DFT results

AuEuSb [P63/mmc, #194] was studied in r2SCANh, where its unit cell volume equals 163.0 Å³ and its number of formula units Z equals 2.
Within r2SCAN, SnFe13Ge2 [P4/mmm, #123] is found to have a unit cell volume of 199.1 Å³ and a number of atoms in the cell of 16.
CoNi7Si4 [P-3m1] was studied in r2SCAN+rVV10, where its unit cell volume (12 atoms) equals 126.4 Å³.
Within PBEsol, RuFrCl2F4 [P-1, #2] (remark: not the ground state) is found to have a unit cell volume of 178.8 Å³ and a number of formula units Z of 1.
Within PET-OMat-S (machine-learned potential), rutile-type chromium dioxide is found to have a unit cell volume (Z = 2) of 59.93 Å³.
SnTiBa2O6 [P4/mmm, #123] was studied in r2SCAN, where its unit cell volume (Z = 1) equals 134.7 Å³.
Cu4O [C2/m, #12] was studied in r2SCAN, where its unit cell volume equals 1968 Å³ and its number of formula units Z equals 32.
Within PBEsol, TiLiCsF6 [P312, #149] is found to have a unit cell volume (Z = 1) of 154.6 Å³ and a volume per atom of 17.18 Å³.
Within r2SCAN, BiIrTi [F-43m, #216] is found to have a unit cell volume of 246.7 Å³ and a number of formula units Z of 4.
MoReVNbB4 [Amm2, #38] was studied in PET-OMAD-S (machine-learned potential), where its unit cell volume (Z = 4) equals 320.0 Å³ and its volume per atom equals 10.00 Å³.
Sc2KAsS2 [P-3m1, #164] was studied in r2SCAN, where its unit cell volume (6 atoms) equals 134.0 Å³.
Within r2SCAN+rVV10, Na2Cd(SO4)2·2H2O [P21/c] is found to have a unit cell volume (Z = 2) of 397.1 Å³ and a volume per atom of 10.45 Å³.
Within r2SCAN, AlP [P42/mnm] is found to have a unit cell volume (Z = 4) of 172.0 Å³ and a volume per atom of 21.50 Å³.
Within PET-OMat-S (machine-learned potential), Ga6CoLa [P4/mmm, #123] is found to have a unit cell volume (Z = 1) of 148.7 Å³.
Within r2SCAN+rVV10, AlKSbH [Pmn21, #31] is found to have a unit cell volume (8 atoms) of 203.8 Å³ and a volume per atom of 25.48 Å³.
Within r2SCAN, AlNbTi4 [P3m1, #156] is found to have a unit cell volume of 204.2 Å³ and a number of formula units Z of 2.